First-principles data

Task: estimate the r²SCAN+rVV10 result for Tl2Sc2PaS6 [C2/m].
Answer: E_above_hull 42 meV atom⁻¹, atomisation energy per atom 5.15 eV/atom, calculated density 5.33 g/cm³ and formation energy with SOC -1.626 eV/atom